First-principles data

* cubic strontium zirconium titanium oxide (Sr2ZrTiO6) (space group Fm-3m): PBEsol+U volume of the conventional unit cell 520.5 Å³, number of atoms in the cell 40, volume per atom 13.01 Å³
* tetragonal tungsten diarsenide (space group I4/mmm): PBE+D3(BJ) volume of the conventional unit cell 104.4 Å³, number of atoms in the cell 6
* Zr2CBi2 (space group P63/mmc): r2SCAN meta-GGA volume of the conventional unit cell (Z = 2) 239.2 Å³, volume per atom 23.92 Å³
* trigonal thallium aluminum sulfate (space group P-3): r2SCAN meta-GGA volume of the conventional unit cell (12 atoms) 162.8 Å³